{"formula": "MgTe3Zn2", "sg": "Cc, #9", "case": "tellurium-site fluorine, under growth conditions most conducive to the defect, on the 4a site at (0.37, 0.41, 0.11)", "xc": "r²SCAN+rVV10 with HSE06 band edges", "formation energy with Fermi level at valence band top (charge +1) [eV]": 0.57, "formation energy with Fermi level at valence band top (charge 0) [eV]": 2.53, "formation energy with Fermi level at valence band top (charge -1) [eV]": 3.57, "formation energy with Fermi level at valence band top (charge -2) [eV]": 6.40, "formation energy with Fermi level at valence band top (charge -3) [eV]": 9.04}
{"formula": "Rb2SiTe3O12", "sg": "R-3m", "xc": "r2SCAN", "electron mass (in the ab plane) [m_e]": 0.35, "electron mass (along c) [m_e]": 0.31}
{"formula": "As2Ca2NRu2", "sg": "C2/m, #12", "xc": "r2SCAN", "field gradient Vzz (Ca) [×10²¹ V/m²]": 1.05, "field gradient's asymmetry (Ca)": 0.64, "quadrupole coupling size (Ca) [MHz]": 1.04, "highest NQR line (Ca) [MHz]": 0.212, "field gradient Vzz (Ru) [×10²¹ V/m²]": 2.85, "field gradient's asymmetry (Ru)": 0.47}
{"formula": "FeGeLiTa", "sg": "F-43m, #216", "xc": "r²SCAN shifted to the HSE06 gap", "refractive index at long wavelengths": 4.43, "electronic permittivity": 19.6, "refractive index at 589 nm": 5.86, "onset of direct absorption at 1 per μm [eV]": 2.28, "theoretical onset above band gap [eV]": 0.69, "onset of direct absorption at 10 per μm [eV]": 2.34}